Simulation summary

F-43m GaP(110) on R-3c Ga2O3(01-12) by r2SCAN+rVV10 -> work of separation 0.87 J/m², shortest distance across 1.67 Å, interface dipole 0.73 eV
In(101) [I4/mmm]/SrCuAs(0001) [P6₃/mmc] interface by r2SCAN+rVV10 (remark: this method failed a lab check: work of separation) -> work of separation 1.17 J/m²
Cu(111) [Fm3̄m]/MoSi₂(110) [I4/mmm] interface, lattice match 2 by r2SCAN+rVV10 -> work of separation 3.49 J/m², shortest distance across 2.51 Å, contact potential 0.592 eV
Pm-3m TiIr3(110) on F-43m AlSb(110) by r2SCAN+rVV10 (remark: this method failed a lab check: work of separation) -> work of separation 3.11 J/m²